DFT-HSE06 gives Cd2 K2 Pb1 Te4 in C2/m a conventional cell volume of 650.9 Å³ and a number of atoms in the cell of 18.